When tetragonal Ba6AgIn (space group I4/mmm, no. 139) is calculated with DFT-r2SCAN, the volume scaling exponent of the magnetic moment is 0.44 and the bulk modulus under hydrostatic loading is 13.1 GPa. When tetragonal YNbGe (space group I4/mmm, no. 139) is calculated with DFT-r2SCAN, the volume scaling exponent of the magnetic moment is -0.03 and the bulk modulus under hydrostatic loading is 105 GPa. We ran DFT-r2SCAN on hexagonal Hf3CoAl3Si2 (space group P-62m, no. 189) and found that its volume scaling exponent of the magnetic moment is 1.75 and its bulk modulus under hydrostatic loading is 143 GPa. We ran DFT-r2SCAN on tetragonal NbNi8 (space group I4/mmm, no. 139) and found that its volume scaling exponent of the magnetic moment is 2.37 and its bulk modulus under hydrostatic loading is 221 GPa. When cubic Fe2WAl (space group Fm-3m, no. 225) is calculated with DFT-r2SCAN, the volume scaling exponent of the magnetic moment is 2.71 and the bulk modulus under hydrostatic loading is 184 GPa. We ran DFT-r2SCAN on cubic Ca3AlO (space group Pm-3m, no. 221) and found that its volume scaling exponent of the magnetic moment is 0.36 and its bulk modulus under hydrostatic loading is 54.9 GPa. We ran DFT-r2SCAN on cubic Ti3Te (space group Pm-3m, no. 221) and found that its volume scaling exponent of the magnetic moment is 5.71 and its bulk modulus under hydrostatic loading is 113 GPa. When tetragonal Mg3Ni2Ag (space group P4/mmm, no. 123) is calculated with DFT-r2SCAN, the volume scaling exponent of the magnetic moment is 3.10 and the bulk modulus under hydrostatic loading is 83.8 GPa. When NbNi2Zn (space group Pmmn) is calculated with DFT-r2SCAN, the volume scaling exponent of the magnetic moment is 1.62 and the bulk modulus under hydrostatic loading is 192 GPa. When rhombohedral SrBi2FeO6 (space group R3, no. 146) is calculated with r2SCAN+U, the volume scaling exponent of the magnetic moment is 0.05 and the bulk modulus under hydrostatic loading is 110 GPa. When NbFe4Al (space group F-43m) is calculated with DFT-r2SCAN, the volume scaling exponent of the magnetic moment is 1.56 and the bulk modulus under hydrostatic loading is 152 GPa. When tetragonal La2MnNi4Ge3 (space group P-4m2, no. 115) is calculated with DFT-r2SCAN, the volume scaling exponent of the magnetic moment is 0.45 and the bulk modulus under hydrostatic loading is 115 GPa. When Ta2V3Fe (space group R-3m) is calculated with DFT-r2SCAN, the volume scaling exponent of the magnetic moment is 4.35 and the bulk modulus under hydrostatic loading is 207 GPa. We ran DFT-r2SCAN on Sr2AuGa3 (space group Pmm2) and found that its volume scaling exponent of the magnetic moment is -1.51 and its bulk modulus under hydrostatic loading is 46.2 GPa. When cubic VFeRuSi (space group F-43m, no. 216) is calculated with DFT-r2SCAN, the volume scaling exponent of the magnetic moment is 3.09 and the bulk modulus under hydrostatic loading is 226 GPa. We ran DFT-r2SCAN on tetragonal Zr5Fe4Au (space group P4/mmm, no. 123) and found that its volume scaling exponent of the magnetic moment is 3.00. When orthorhombic VMnCoPt (space group Pmmm, no. 47) is calculated with DFT-r2SCAN, the volume scaling exponent of the magnetic moment is 1.14 and the bulk modulus under hydrostatic loading is 159 GPa. When monoclinic LaCoZn (space group C2/m, no. 12) is calculated with DFT-r2SCAN, the volume scaling exponent of the magnetic moment is 2.11 and the bulk modulus under hydrostatic loading is 49.6 GPa. We ran DFT-r2SCAN on HfCo2Pd (space group P4/mmm) and found that its volume scaling exponent of the magnetic moment is 1.39 and its bulk modulus under hydrostatic loading is 171 GPa. When VRu4Ge3 (space group I4/mmm) is calculated with DFT-r2SCAN, the volume scaling exponent of the magnetic moment is 1.72 and the bulk modulus under hydrostatic loading is 242 GPa. When orthorhombic Eu2SnO4 (space group Pbam, no. 55) is calculated with DFT-r2SCAN, the volume scaling exponent of the magnetic moment is -0.02 and the bulk modulus under hydrostatic loading is 120 GPa. When trigonal Mg2Ti (space group P-3m1, no. 164) is calculated with DFT-r2SCAN, the volume scaling exponent of the magnetic moment is 10.7 and the bulk modulus under hydrostatic loading is 56.7 GPa. When hexagonal Ti3Co2Al3 (space group P-62m, no. 189) is calculated with DFT-r2SCAN, the volume scaling exponent of the magnetic moment is 3.18 and the bulk modulus under hydrostatic loading is 137 GPa. We ran DFT-r2SCAN on hexagonal ZrMn6GaGe5 (space group P-6m2, no. 187) and found that its volume scaling exponent of the magnetic moment is 1.06 and its bulk modulus under hydrostatic loading is 138 GPa.